DFT results

crystal; space group; case; theory; result; experiment
Ru₂LaC₂; Fddd, orthorhombic; -; r²SCAN; "energy above hull 40 meV/atom; cohesive energy 6.55 eV/atom; states at Fermi level 0.51 per eV per atom; unenhanced Sommerfeld coefficient 6.00 mJ/(mol K²); density 8.59 g/cm³"; -
NbAl3; P63/mmc; -; PBEsol+DMFT; electronic heat capacity coefficient γ 5.456 mJ/(mol K²); -
Al₄CdAs₄S; R3m, rhombohedral; -; r²SCAN; "vibrational entropy (50 K) 30 J/(mol K); vibrational entropy (100 K) 90 J/(mol K); vibrational entropy (200 K) 201 J/(mol K); vibrational entropy (298 K) 285 J/(mol K); vibrational entropy (600 K) 448 J/(mol K); vibrational entropy (1000 K) 573 J/(mol K)"; -
VTaLi₂Se₄; P6̄m2, hexagonal; -; r²SCAN; "energy above hull 45 meV/atom; cohesive energy 4.37 eV/atom; states at Fermi level 0.16 per eV per atom; unenhanced Sommerfeld coefficient 2.96 mJ/(mol K²); density 6.49 g/cm³; formation energy with spin-orbit coupling -1.129 eV/atom"; -
SnRuY₂C; P4/mmm, tetragonal; -; r²SCAN; "energy above hull 63 meV/atom; cohesive energy 5.63 eV/atom; states at Fermi level 0.44 per eV per atom; unenhanced Sommerfeld coefficient 5.20 mJ/(mol K²); density 6.88 g/cm³; formation energy with spin-orbit coupling -0.554 eV/atom"; -
A-type lanthanum sesquioxide (La2O3); -; -; GGA-PBEsol; entropy at 298.15 K 130.10 J/(mol K); standard entropy = 30.6 cal/(mol K) (298 K)
Cd₁₃Rb; Fm3̄c, cubic; -; r²SCAN; "energy above hull 0.0 meV/atom; cohesive energy 1.14 eV/atom; states at Fermi level 0.17 per eV per atom; unenhanced Sommerfeld coefficient 5.7 mJ/(mol K²); density 7.69 g/cm³"; -
Cu₂Cr₄CN; Pmm2, orthorhombic; +1.5% strain applied along the [001] axis; PBEsol+DMFT; electronic heat capacity coefficient γ 25.960 mJ/(mol K²); -
Ni₈PtCo₂; C2/m, monoclinic; (001) surface, slab thickness = 5.4 Å; PBEsol+DMFT; electronic heat capacity coefficient γ 407.7 mJ/(mol K²); -
Ta2TiGe3C6; P3m1; -; PBEsol+DMFT; electronic heat capacity coefficient γ 12.78 mJ/(mol K²); -
Ce₂PCl₂; P3̄m1, trigonal; -; r²SCAN+rVV10; "energy above hull 0.0 meV/atom; cohesive energy 5.21 eV/atom; states at Fermi level 0.42 per eV per atom; unenhanced Sommerfeld coefficient 5.00 mJ/(mol K²); density 4.58 g/cm³"; -
fluorite-type Ga₂Pt; -; -; r²SCAN; "vibrational entropy (50 K) 17.7 J/(mol K); vibrational entropy (100 K) 47.1 J/(mol K); vibrational entropy (200 K) 90.6 J/(mol K); vibrational entropy (298 K) 118.8 J/(mol K); vibrational entropy (600 K) 170.1 J/(mol K); vibrational entropy (1000 K) 207.9 J/(mol K)"; -
CuSrSb₂; P4/nmm, tetragonal; -; r²SCAN+rVV10; "energy above hull 26 meV/atom; cohesive energy 3.52 eV/atom; states at Fermi level 0.45 per eV per atom; unenhanced Sommerfeld coefficient 4.24 mJ/(mol K²); density 6.33 g/cm³; formation energy with spin-orbit coupling -0.602 eV/atom"; -
VNbTaN₃; P6̄, hexagonal; -; PBEsol+DMFT; electronic heat capacity coefficient γ 2.988 mJ/(mol K²); -
Co₂Zr₃Mg; P4/mmm, tetragonal; (101) surface, slab thickness = 5.9 Å; PBEsol+DMFT; electronic heat capacity coefficient γ 17.280 mJ/(mol K²); -
Fe4Ni15Cu; P4/mmm; -; r²SCAN; "energy above hull 8 meV/atom; cohesive energy 4.71 eV/atom; states at Fermi level 0.62 per eV per atom; unenhanced Sommerfeld coefficient 29.2 mJ/(mol K²); density 8.97 g/cm³"; -